r²SCAN gives SrMg2Au (Cmcm, No. 63) an energy below which phonons contribute half of the electrical resistivity at 77 K of 9.4 meV.
r²SCAN+rVV10 gives CrAsSe4 (C2/m, No. 12) (remark: metallic, and in good metals electrons carry most of the heat) a ratio of bulk modulus to shear modulus of 2.29, a longitudinal speed of sound of 3.21 km s⁻¹, a S-wave velocity VS of 1.69 km s⁻¹, an average elastic wave velocity vm of 1.88 km s⁻¹, a characteristic Debye temperature Θ of 201 K and a theoretical minimum κL of 0.47 W m-1 K-1.